First-principles data

r2SCAN+rVV10 with HSE06 band edges run on Al2SbAs [I-42d, #122], nickel on the aluminum site (NiAl), defect formation energy minimized over growth conditions finished: E_form (E_F at midgap) = 2.08 eV
r2SCAN+rVV10 with HSE06 band edges run on wurtzite InSb, interstitial hydrogen (H_i), defect formation energy minimized over growth conditions finished: E_form (E_F at midgap) = 1.76 eV
r2SCAN+rVV10 with HSE06 band edges run on CdGaSbSe [R3m, #160], oxygen on the antimony site (OSb), defect formation energy minimized over growth conditions finished: E_form (E_F at midgap) = 2.60 eV
r2SCAN with HSE06 band edges run on kesterite-type Ag2ZnGeS4, aluminum on the germanium site (AlGe), defect formation energy minimized over growth conditions finished: E_form (E_F at midgap) = 0.16 eV
r2SCAN with HSE06 band edges run on BaCa2MgSi2O8 [P-3, #147], oxygen monovacancy (VO), 6g site at (0.12, 0.35, 0.68), under growth conditions most favorable to the defect (remark: further charges may be stable) finished: E_form (E_F at midgap) = 1.42 eV
r2SCAN with HSE06 band edges run on Pb2B2O5 [P1], C on O's site, site 1a at 0.9 0.43 0.41, in the growth that favours it most (remark: further charges may be stable) finished: E_form (E_F at midgap) = 3.45 eV
r2SCAN with HSE06 band edges run on 4H-AlN [P63mc], interstitial N, in the growth that favours it most (remark: further charges may be stable) finished: E_form (E_F at midgap) = 5.84 eV
r2SCAN with HSE06 band edges run on CuPt-type InGaP2, silicon on the gallium site (SiGa), defect formation energy minimized over growth conditions finished: E_form (E_F at midgap) = 0.23 eV